First-principles data

formula, symmetry, case, theory, cubic forces at classical thermal displacements percent of harmonic, four phonon percent of heat carrying phonons scattering, tunnelling percent of conductivity
Ca1 Mg1 Sn1, #189, 300 K, DFT-r2SCAN, 19, 4, 3
Al2 Ca1 N6 Si2 Sr1, #1, 300 K, DFT-r2SCAN, 13, 6, 3
skutterudite CoAs3, Im-3, at 300 K, DFT-r2SCAN, 12, 4, 1
Cu1 Gd1 O2, #194, 300 K, DFT-r2SCAN, 20, 16, 1